KCuBr3 (P21/c)
functional: r2SCAN+rVV10
unit cell volume (20 atoms): 544.6 Å³
volume per atom: 27.23 Å³

Mn2TaO5 (Cmcm)
functional: r2SCAN+U
unit cell volume: 407.7 Å³
number of atoms in the cell: 32

YCoZnAl2 (I4mm)
functional: DFT-LDA
unit-cell volume (10 atoms): 164.3 Å³
volume per atom: 16.43 Å³

Cr4Pd (Fmmm)
functional: DFT (PBEsol)
unit-cell volume: 238.9 Å³
number of atoms in the cell: 20

PbCdSe2 (P4/mmm)
functional: DFT (PBEsol)
unit cell volume (Z = 1): 101.5 Å³
volume per atom: 25.39 Å³

VCuAl (P4/nmm)
functional: r2SCAN+SOC
unit cell volume: 79.32 Å³
number of atoms in the cell: 6

Ta2Al3Co3 (C222)
functional: DFT (PBEsol)
unit-cell volume (Z = 2): 216.5 Å³

InGaBAlP4 (Pm)
functional: r2SCAN meta-GGA
volume of the conventional unit cell (8 atoms): 154.4 Å³

Ag3VO4 (P-43n)
functional: r2SCAN meta-GGA
unit cell volume: 227.2 Å³
number of atoms in the cell: 16

AgCuZnGeSe4 (I-4)
functional: r2SCAN meta-GGA
conventional cell volume (16 atoms): 372.5 Å³

TiSi (Cmcm)
functional: DFT (PBEsol)
remark: doubtful: it relaxed to a cell whose proportions differ from the given one's by over 8%
unit-cell volume: 116.1 Å³
number of formula units Z: 4

HfWO5 (Pm)
functional: DFT (PBEsol)
unit cell volume (14 atoms): 179.6 Å³
volume per atom: 12.83 Å³